DFT results

GGA-PBEsol predicts that Ba<sub>4</sub>Hf<sub>3</sub>TiO<sub>11</sub> (P4mm) has a lowest optical phonon at the zone centre (negative if imaginary) of 21.16 cm⁻¹.

r2SCAN+rVV10 gives C<sub>8</sub>H<sub>6</sub>N<sub>2</sub>O<sub>2</sub> (P-1) a bulk over shear modulus of 2.51, a longitudinal sound speed of 3.98 km/s, a transverse sound speed of 2.03 km/s, a mean sound speed of 2.28 km/s, a Debye temperature of 319 K and a minimum lattice thermal conductivity of 0.99 W/(m K).

r²SCAN gives Cu<sub>4</sub>In<sub>3</sub>Bi (C2/m) a density of states within about 0.4 eV of the Fermi level of 0.368 states/eV per atom.

r²SCAN predicts that Y<sub>2</sub>Au<sub>2</sub>In (P4/mbm) has a resistivity at 300 K of 43.0 μΩ cm.